DFT results

Crystal & Symmetry & Case & Functional & Lattice strain Δd/d0 of the (0001) planes [%] \\
\hline
SrCu2GeSb2 & P-3m1, trigonal & +2% isotropic strain within the (0001) plane & r2SCAN meta-GGA & -2.310 \\